Computed values

r²SCAN predicts that Sr₅ZnGa₄ (space group P4/mmm) has a unscreened plasma energy of free electrons of 4.86 eV, a least unscreened plasma energy over polarisations of 4.09 eV, a lowest plasmon of 10.62 eV, a plasmonic quality −ε1/ε2 at 633 nm of 0.81, a sunlight absorbed by an opaque piece of 32 % and a daylight through a 10 nm film of 38 %. r²SCAN gives V₆Mo₅Sn (space group Immm) a unscreened plasma energy of free electrons of 3.47 eV, a least unscreened plasma energy over polarisations of 3.34 eV, a lowest plasmon of 22.31 eV, a plasmonic quality −ε1/ε2 at 633 nm of 0.06, a sunlight absorbed by an opaque piece of 36 % and a daylight through a 10 nm film of 15 %. r²SCAN predicts that BaSr₂Au₄ (space group I4̄2d) has a unscreened plasma energy of free electrons of 2.45 eV, a lowest plasmon of 9.05 eV, a sunlight absorbed by an opaque piece of 51 %, a daylight through a 10 nm film of 58 %, a width of hyperbolic range of 0.00 eV and a mean interband ε2 from 800 to 2500 nm of 25. r²SCAN gives Pd₃Ga (space group I4/mcm) a unscreened plasma energy of free electrons of 4.47 eV, a plasmonic quality −ε1/ε2 at 633 nm of 0.08, a sunlight absorbed by an opaque piece of 39 %, a daylight through a 10 nm film of 20 %, a width of hyperbolic range of 0.00 eV and a mean interband ε2 from 800 to 2500 nm of 36. r²SCAN gives Pt₆AgSb (space group Fm3̄m) a unscreened plasma energy of free electrons of 4.20 eV, a lowest plasmon of 23.36 eV, a plasmonic quality −ε1/ε2 at 633 nm of 0.05, a sunlight absorbed by an opaque piece of 37 %, a daylight through a 10 nm film of 16 % and a mean interband ε2 from 800 to 2500 nm of 47. r²SCAN predicts that Ru₄Ga₃B₂ (space group P4/mmm) has a unscreened plasma energy of free electrons of 3.43 eV, a least unscreened plasma energy over polarisations of 2.81 eV, a lowest plasmon of 21.73 eV, a sunlight absorbed by an opaque piece of 50 %, a daylight through a 10 nm film of 30 % and a width of hyperbolic range of 0.00 eV. r²SCAN gives LaMgNiGa₂ (space group Imm2) a unscreened plasma energy of free electrons of 4.29 eV, a lowest plasmon of 13.03 eV, a plasmonic quality −ε1/ε2 at 633 nm of 0.06, a sunlight absorbed by an opaque piece of 41 %, a daylight through a 10 nm film of 26 % and a width of hyperbolic range of 0.00 eV. r²SCAN gives ZrZnSi (space group P-6m2) a unscreened plasma energy of free electrons of 2.47 eV, a least unscreened plasma energy over polarisations of 2.37 eV, a lowest plasmon of 16.69 eV, a sunlight absorbed by an opaque piece of 47 %, a daylight through a 10 nm film of 23 % and a width of hyperbolic range of 0.00 eV. r²SCAN predicts that MgZr₃Ti (space group C2/m) has a unscreened plasma energy of free electrons of 2.36 eV, a least unscreened plasma energy over polarisations of 1.76 eV, a lowest plasmon of 15.19 eV, a plasmonic quality −ε1/ε2 at 633 nm of 0.14, a sunlight absorbed by an opaque piece of 38 % and a daylight through a 10 nm film of 18 %. r²SCAN gives Ti₃SiC (space group Cmcm) a unscreened plasma energy of free electrons of 3.86 eV, a least unscreened plasma energy over polarisations of 2.60 eV, a lowest plasmon of 19.99 eV, a sunlight absorbed by an opaque piece of 48 %, a daylight through a 10 nm film of 27 % and a width of hyperbolic range of 0.00 eV. r²SCAN gives ScTiRhPt (space group F-43m) a unscreened plasma energy of free electrons of 5.69 eV, a lowest plasmon of 12.18 eV, a plasmonic quality −ε1/ε2 at 633 nm of 0.47, a sunlight absorbed by an opaque piece of 39 %, a daylight through a 10 nm film of 52 % and a mean interband ε2 from 800 to 2500 nm of 28. r²SCAN predicts that hexagonal MnNiGe has a unscreened plasma energy of free electrons of 3.40 eV, a lowest plasmon of 17.76 eV, a sunlight absorbed by an opaque piece of 46 %, a daylight through a 10 nm film of 21 % and a mean interband ε2 from 800 to 2500 nm of 28.